DFT results

Al4As7In3 in R3m, no. 160
functional: PBEsol
mh* (harmonic average over directions): 0.126 mₑ

MgPb3Se4 in R-3m, no. 166, +1.5% [1-100] uniaxial strain, lateral dimensions fixed
functional: r2SCAN
mh* (harmonic average over directions): 0.182 mₑ
E(ε) − E(0): 1.492 meV atom⁻¹
longitudinal stress in uniaxial tension (+) or compression (−): 1.199 GPa

Fe3Nb2Sn2 in R3m, no. 160
functional: PBEsol
mh* (harmonic average over directions): 1.192 mₑ

PtGe3S4Se2Te2 in P1
functional: HSE06+D3(BJ)
remark: doubtful
mh* (harmonic average over directions): 0.495 mₑ

ScGaAl2N4 in P4mm
functional: r2SCAN
mh* (harmonic average over directions): 0.352 mₑ

LaInSe2 in R3m
functional: MGGAC
mh* (harmonic average over directions): 0.371 mₑ

dimorphite (tetraarsenic trisulfide), biaxially strained by -1% in the (001) plane
functional: r²SCAN+D3(BJ)
mh* (harmonic average over directions): 2.248 mₑ

AlGa5Te6 in Cm, no. 8
functional: LDA
mh* (harmonic average over directions): 0.239 mₑ
alloy formation enthalpy from the C2/m parent compounds GaTe and AlTe: -3.689 meV atom⁻¹